Computed values

Within r2SCAN, Sr3Al2SnO9 (P-3m1) is found to have an electronic density of states N(EF) with SO coupling of 0.39 per eV per atom.